DFT results

1. Sn1 Tc2 U1 (Fm3̄m): PBE magnetic moment 0.65 μB/formula unit
2. Ba1 In2 Sb4 (Pnma): r²SCAN+rVV10 magnetic moment 0.00 μB/formula unit
3. Bi2 Pd2 Si10 W5 (I4/mmm): r2SCAN magnetic moment 0.00 μB/formula unit
4. UAu2Bi6 (R-3m): r2SCAN magnetic moment 0.00 μB/formula unit
5. Bi3 Nb1 O7 (C222₁): HSE06 magnetic moment 0.00 μB/formula unit
6. PbMg(BO3)2 (R-3): r²SCAN+rVV10 magnetic moment 0.00 μB/formula unit
7. Cr1 I5 Mn1 (P1̄): r²SCAN+U+rVV10 magnetic moment 8.00 μB/formula unit
8. Mo1 S4 V1 (R3m): LDA (remark: doubtful: the smearing may have much effect on the result) magnetic moment 0.00 μB/formula unit
9. C37 W35 (Cm): r2SCAN magnetic moment 0.00 μB/formula unit
10. Mn2 N1 (Pnnm): r2SCAN (remark: another spin order may be lower) magnetic moment 4.74 μB/formula unit
11. Br1 Cl1 O1 V1 (Imm2): PBE+D3(BJ) (remark: another spin order may be lower) magnetic moment 1.0 μB/formula unit
12. Sc4SbSeBr4 (P-3m1): r2SCAN magnetic moment 0.00 μB/formula unit
13. Ac4 As1 Na1 Te4 (R3̄m): r2SCAN magnetic moment 0.00 μB/formula unit
14. Ca3SiSe5 (Pmn21): r2SCAN magnetic moment 0.00 μB/formula unit
15. FeTa2Ga2 (P4/mbm): optB88-vdW (remark: another spin order may be lower) magnetic moment 1.89 μB/formula unit
16. SrB2O4 (P21/c): r2SCAN magnetic moment 0.00 μB/formula unit